amorphous Si2N2O, O vacancy, mean over sites by HSE (remark: this method missed its lab check in oxides; a learned potential made the glass; only 6 of 12 sites gave a value) -> EC − Et, vertical transition +1 → +2 5.23 eV